Computed values

r²SCAN gives monoclinic Zr3NiPd3As4 (Pm, no. 6) an avg. Bader charge (Zr) of 1.66 e, an avg. Bader charge (Ni) of -0.16 e, an avg. Bader charge (Pd) of -0.45 e and an avg. Bader charge (As) of -0.87 e. r2SCAN+rVV10 predicts that monoclinic Mg2In5Bi4 (P2/m, no. 10) has an avg. Bader charge (Mg) of 1.47 e, an avg. Bader charge (In) of 0.10 e and an avg. Bader charge (Bi) of -0.86 e. r2SCAN+rVV10 gives rhombohedral RaSrBiAt (R3m, no. 160) an avg. Bader charge (Ra) of 1.34 e, an avg. Bader charge (Sr) of 1.43 e, an avg. Bader charge (Bi) of -1.91 e and an avg. Bader charge (At) of -0.86 e. r²SCAN predicts that tetragonal NbZn2Ga (P4/mmm, no. 123) has an avg. Bader charge (Nb) of 0.78 e, an avg. Bader charge (Zn) of -0.21 e and an avg. Bader charge (Ga) of -0.36 e. r2SCAN+rVV10 predicts that GeF2 (C2/c) has an avg. Bader charge (Ge) of 1.52 e and an avg. Bader charge (F) of -0.76 e. r²SCAN gives tetragonal Ca5Pd2Pt (I4/mcm, no. 140) an avg. Bader charge (Ca) of 1.27 e, an avg. Bader charge (Pd) of -1.79 e and an avg. Bader charge (Pt) of -2.71 e. r2SCAN+rVV10 gives Rb4Ru2OCl10 (I4/mmm) an avg. Bader charge (Rb) of 0.87 e, an avg. Bader charge (Ru) of 1.48 e, an avg. Bader charge (O) of -0.75 e and an avg. Bader charge (Cl) of -0.57 e. r²SCAN predicts that trigonal RbTiIO6 (P312, no. 149) has an avg. Bader charge (Rb) of 0.92 e, an avg. Bader charge (Ti) of 2.35 e, an avg. Bader charge (I) of 3.62 e and an avg. Bader charge (O) of -1.15 e. r2SCAN+rVV10 gives monoclinic IrBrF2 (C2/m, no. 12) an avg. Bader charge (Ir) of 1.33 e, an avg. Bader charge (Br) of -0.11 e and an avg. Bader charge (F) of -0.61 e. r2SCAN+rVV10 gives monoclinic BaAgBr3 (C2/m, no. 12) an avg. Bader charge (Ag) of 0.49 e, an avg. Bader charge (Ba) of 1.57 e and an avg. Bader charge (Br) of -0.69 e. r²SCAN gives rhombohedral AlP3 (R-3m, no. 166) an avg. Bader charge (Al) of 2.05 e and an avg. Bader charge (P) of -0.68 e. r²SCAN gives monoclinic Mg8PtGe2 (C2/m, no. 12) an avg. Bader charge (Mg) of 1.45 e, an avg. Bader charge (Pt) of -5.07 e and an avg. Bader charge (Ge) of -3.26 e. r2SCAN+U gives triclinic CsMnP6O18 (P-1, no. 2) an avg. Bader charge (Cs) of 0.95 e, an avg. Bader charge (Mn) of 2.15 e, an avg. Bader charge (P) of 3.86 e and an avg. Bader charge (O) of -1.46 e. r²SCAN predicts that tetragonal Nb6PtGa (I4/mmm, no. 139) has an avg. Bader charge (Nb) of 0.40 e, an avg. Bader charge (Pt) of -1.74 e and an avg. Bader charge (Ga) of -0.65 e. r2SCAN+U+rVV10 gives monoclinic Ca2PbFeCl8 (P2/m, no. 10) an avg. Bader charge (Ca) of 1.60 e, an avg. Bader charge (Pb) of 1.36 e, an avg. Bader charge (Fe) of 1.40 e and an avg. Bader charge (Cl) of -0.75 e. r²SCAN gives trigonal YbMn2As2 (P-3m1, no. 164) an avg. Bader charge (Yb) of 1.47 e, an avg. Bader charge (Mn) of 0.81 e and an avg. Bader charge (As) of -1.55 e. r2SCAN+rVV10 gives monoclinic SbTe3 (C2/m, no. 12) an avg. Bader charge (Sb) of 0.31 e and an avg. Bader charge (Te) of -0.10 e. r²SCAN predicts that tetragonal SrMg9Ga2 (I4_1/amd, no. 141) has an avg. Bader charge (Sr) of 1.29 e and an avg. Bader charge (Ga) of -3.89 e. r²SCAN predicts that HgCo2S4 (Fd-3m) has an avg. Bader charge (Hg) of 0.54 e, an avg. Bader charge (Co) of 0.82 e and an avg. Bader charge (S) of -0.55 e. r²SCAN gives monoclinic CsP2AtO8 (C2/m, no. 12) an avg. Bader charge (Cs) of 0.93 e, an avg. Bader charge (P) of 3.85 e, an avg. Bader charge (At) of 3.03 e and an avg. Bader charge (O) of -1.46 e. r2SCAN+rVV10 gives orthorhombic Y10SiSb5 (Pmc2_1, no. 26) an avg. Bader charge (Y) of 1.32 e, an avg. Bader charge (Si) of -2.56 e and an avg. Bader charge (Sb) of -2.08 e. r²SCAN predicts that La2YAu3 (Cmmm) has an avg. Bader charge (La) of 1.46 e, an avg. Bader charge (Y) of 1.75 e and an avg. Bader charge (Au) of -1.56 e. r²SCAN gives Ca3NpHf2N6 (C2/m) an avg. Bader charge (Ca) of 1.43 e, an avg. Bader charge (Np) of 2.06 e, an avg. Bader charge (Hf) of 2.35 e and an avg. Bader charge (N) of -1.84 e. r²SCAN predicts that rhombohedral Fe6CoGe (R-3m, no. 166) has an avg. Bader charge (Fe) of 0.11 e, an avg. Bader charge (Co) of -0.23 e and an avg. Bader charge (Ge) of -0.40 e. r²SCAN predicts that hexagonal RbZnF3 (P63/mmc) has an avg. Bader charge (Rb) of 0.91 e, an avg. Bader charge (Zn) of 1.50 e and an avg. Bader charge (F) of -0.80 e. r²SCAN gives NbV3Mo4 (P4/mmm) an avg. Bader charge (Nb) of 0.49 e, an avg. Bader charge (V) of 0.66 e and an avg. Bader charge (Mo) of -0.62 e. r²SCAN predicts that rhombohedral Sc3Au2Zn7 (R-3m, no. 166) has an avg. Bader charge (Sc) of 1.53 e, an avg. Bader charge (Au) of -0.99 e and an avg. Bader charge (Zn) of -0.37 e. r²SCAN predicts that triclinic Ag8InAl2 (P-1, no. 2) has an avg. Bader charge (Ag) of -0.38 e, an avg. Bader charge (In) of 0.46 e and an avg. Bader charge (Al) of 1.31 e. r²SCAN gives monoclinic CoV2S4 (C2/m, no. 12) an avg. Bader charge (Co) of 0.93 e, an avg. Bader charge (V) of 1.51 e and an avg. Bader charge (S) of -0.99 e. r2SCAN+U gives monoclinic CoAl4B2O10 (P2_1/c, no. 14) an avg. Bader charge (Co) of 1.38 e, an avg. Bader charge (Al) of 2.59 e, an avg. Bader charge (B) of 2.42 e and an avg. Bader charge (O) of -1.66 e. r2SCAN+rVV10 gives monoclinic N2H3I3 (P2_1/m, no. 11) an avg. Bader charge (N) of -1.07 e, an avg. Bader charge (H) of 0.42 e and an avg. Bader charge (I) of 0.29 e. r2SCAN+U predicts that trigonal BaFePuO6 (P-31c, no. 163) has an avg. Bader charge (Ba) of 1.71 e, an avg. Bader charge (Fe) of 1.92 e, an avg. Bader charge (Pu) of 2.74 e and an avg. Bader charge (O) of -1.06 e.